DFT results

- TiFeGe (Pnma, no. 62): r²SCAN principal EFG component Vzz at the Ge site 1.16 ×10²¹ V/m², quadrupole asymmetry parameter for germanium 0.69, magnitude of the Ge quadrupole coupling constant 5.49 MHz, highest pure quadrupole resonance frequency of germanium 0.879 MHz
- LaAu4As (F-43m, no. 216): r²SCAN principal EFG component Vzz at the La site 0.00 ×10²¹ V/m², principal EFG component Vzz at the As site 0.00 ×10²¹ V/m²
- TbYV2O8 (I-4m2, no. 119): r²SCAN principal EFG component Vzz at the Y site 3.72 ×10²¹ V/m², quadrupole asymmetry parameter for yttrium 0.00
- Y2RuAl (P4/mmm, no. 123): r²SCAN principal EFG component Vzz at the Y site 0.93 ×10²¹ V/m², quadrupole asymmetry parameter for yttrium 0.00, principal EFG component Vzz at the Ru site 2.91 ×10²¹ V/m², quadrupole asymmetry parameter for ruthenium 0.00, magnitude of the Ru quadrupole coupling constant 32.3 MHz, highest pure quadrupole resonance frequency of ruthenium 9.70 MHz
- SrNiPdAs2 (P4/nmm, no. 129): r²SCAN principal EFG component Vzz at the Sr site 1.13 ×10²¹ V/m², quadrupole asymmetry parameter for strontium 0.00, magnitude of the Sr quadrupole coupling constant 8.36 MHz, highest pure quadrupole resonance frequency of strontium 1.39 MHz, principal EFG component Vzz at the Ni site -0.91 ×10²¹ V/m², quadrupole asymmetry parameter for nickel 0.00
- CoGeO3 (R-3, no. 148): r²SCAN+U principal EFG component Vzz at the Co site 9.92 ×10²¹ V/m², quadrupole asymmetry parameter for cobalt 0.00, magnitude of the Co quadrupole coupling constant 101 MHz, highest pure quadrupole resonance frequency of cobalt 21.6 MHz, principal EFG component Vzz at the Ge site 2.02 ×10²¹ V/m², quadrupole asymmetry parameter for germanium 0.00
- SrCa4Cu2N4 (P4/ncc, no. 130): r²SCAN principal EFG component Vzz at the Sr site 16.8 ×10²¹ V/m², quadrupole asymmetry parameter for strontium 0.00, magnitude of the Sr quadrupole coupling constant 124 MHz, highest pure quadrupole resonance frequency of strontium 20.7 MHz, principal EFG component Vzz at the Ca site -4.79 ×10²¹ V/m², quadrupole asymmetry parameter for calcium 0.39
- AcCuSbH (P3m1, no. 156): r²SCAN principal EFG component Vzz at the Sb site -7.91 ×10²¹ V/m², quadrupole asymmetry parameter for antimony 0.00, magnitude of the Sb quadrupole coupling constant 104 MHz, highest pure quadrupole resonance frequency of antimony 31.2 MHz, principal EFG component Vzz at the H site 0.26 ×10²¹ V/m², quadrupole asymmetry parameter for hydrogen 0.00
- Ce4ZrO10 (R-3m, no. 166): r²SCAN principal EFG component Vzz at the Zr site -6.50 ×10²¹ V/m², quadrupole asymmetry parameter for zirconium 0.00, magnitude of the Zr quadrupole coupling constant 27.6 MHz, highest pure quadrupole resonance frequency of zirconium 8.29 MHz
- La6RuPt2 (P2_1/c, no. 14): r²SCAN principal EFG component Vzz at the Ru site 2.44 ×10²¹ V/m², quadrupole asymmetry parameter for ruthenium 0.78, magnitude of the Ru quadrupole coupling constant 27.2 MHz, highest pure quadrupole resonance frequency of ruthenium 7.45 MHz
- RhPt2Ag (P4/mmm): r²SCAN principal EFG component Vzz at the Rh site -3.16 ×10²¹ V/m², quadrupole asymmetry parameter for rhodium 0.00, principal EFG component Vzz at the Ag site -1.75 ×10²¹ V/m², quadrupole asymmetry parameter for silver 0.00
- FeNi2Cu (Pmmm, no. 47): r²SCAN principal EFG component Vzz at the Fe site -1.88 ×10²¹ V/m², quadrupole asymmetry parameter for iron 0.90, principal EFG component Vzz at the Ni site 0.27 ×10²¹ V/m², quadrupole asymmetry parameter for nickel 0.06, magnitude of the Ni quadrupole coupling constant 1.07 MHz, highest pure quadrupole resonance frequency of nickel 0.536 MHz
- CeHf2N4 (Cmcm, no. 63): r²SCAN principal EFG component Vzz at the Hf site 8.05 ×10²¹ V/m², quadrupole asymmetry parameter for hafnium 0.98, magnitude of the Hf quadrupole coupling constant 656 MHz, highest pure quadrupole resonance frequency of hafnium 126 MHz
- K3PbIn3I8 (R-3m): r²SCAN+rVV10 principal EFG component Vzz at the In site 0.87 ×10²¹ V/m², quadrupole asymmetry parameter for indium 0.75, magnitude of the In quadrupole coupling constant 16.3 MHz, highest pure quadrupole resonance frequency of indium 2.59 MHz
- Cs2MnAuBr6 (I4/mmm): r²SCAN+U+rVV10 principal EFG component Vzz at the Cs site 0.72 ×10²¹ V/m², quadrupole asymmetry parameter for cesium 0.00, magnitude of the Cs quadrupole coupling constant 0.060 MHz, highest pure quadrupole resonance frequency of cesium 0.013 MHz, principal EFG component Vzz at the Mn site -6.20 ×10²¹ V/m², quadrupole asymmetry parameter for manganese 0.00
- Ir7Zn (Fm-3m): r²SCAN principal EFG component Vzz at the Zn site 0.00 ×10²¹ V/m²
- jadeite (NaAlSi2O6): r²SCAN principal EFG component Vzz at the Na site 1.37 ×10²¹ V/m², quadrupole asymmetry parameter for sodium 0.23, magnitude of the Na quadrupole coupling constant 3.46 MHz, highest pure quadrupole resonance frequency of sodium 1.74 MHz, principal EFG component Vzz at the Al site -0.34 ×10²¹ V/m², quadrupole asymmetry parameter for aluminum 0.92
- AuSnAsTe3 (P2_1/m, no. 11): r²SCAN+rVV10 principal EFG component Vzz at the Sn site 7.89 ×10²¹ V/m², quadrupole asymmetry parameter for tin 0.51, principal EFG component Vzz at the As site -3.42 ×10²¹ V/m², quadrupole asymmetry parameter for arsenic 0.35, magnitude of the As quadrupole coupling constant 25.7 MHz, highest pure quadrupole resonance frequency of arsenic 13.1 MHz
- Ca6CuAg5 (Cmmm, no. 65): r²SCAN principal EFG component Vzz at the Cu site 0.24 ×10²¹ V/m², quadrupole asymmetry parameter for copper 0.05, magnitude of the Cu quadrupole coupling constant 1.25 MHz, highest pure quadrupole resonance frequency of copper 0.626 MHz
- hexagonal-diamond Ge (P63/mmc): r²SCAN principal EFG component Vzz at the Ge site 0.92 ×10²¹ V/m², quadrupole asymmetry parameter for germanium 0.00, magnitude of the Ge quadrupole coupling constant 4.37 MHz, highest pure quadrupole resonance frequency of germanium 0.728 MHz
- CrRhTaO6 (P4_2nm, no. 102): r²SCAN+U principal EFG component Vzz at the Cr site 1.41 ×10²¹ V/m², quadrupole asymmetry parameter for chromium 0.52, magnitude of the Cr quadrupole coupling constant 5.13 MHz, highest pure quadrupole resonance frequency of chromium 2.68 MHz, principal EFG component Vzz at the Rh site -8.14 ×10²¹ V/m², quadrupole asymmetry parameter for rhodium 0.07
- Ca4IrSn (C2/c): r²SCAN principal EFG component Vzz at the Sn site 15.6 ×10²¹ V/m², quadrupole asymmetry parameter for tin 0.04
- CeCr(AsO4)2 (P-3, no. 147): r²SCAN+U principal EFG component Vzz at the Cr site -1.66 ×10²¹ V/m², quadrupole asymmetry parameter for chromium 0.00, magnitude of the Cr quadrupole coupling constant 6.03 MHz, highest pure quadrupole resonance frequency of chromium 3.02 MHz, principal EFG component Vzz at the As site -2.89 ×10²¹ V/m², quadrupole asymmetry parameter for arsenic 0.00
- Ca2LaSbO6 (R-3, no. 148): r²SCAN principal EFG component Vzz at the Ca site 3.65 ×10²¹ V/m², quadrupole asymmetry parameter for calcium 0.00, magnitude of the Ca quadrupole coupling constant 3.60 MHz, highest pure quadrupole resonance frequency of calcium 0.772 MHz, principal EFG component Vzz at the La site 13.6 ×10²¹ V/m², quadrupole asymmetry parameter for lanthanum 0.00